Formula & Symmetry & Functional & Result \\
\hline
CoFe4 & C2/m & r2SCAN & volume of the conventional unit cell 230.2 Å³; number of atoms in the cell 20 \\
Sn3Ir2RhY3 & P-62m & r2SCAN & cell volume V 188.7 Å³; number of atoms in the cell 9 \\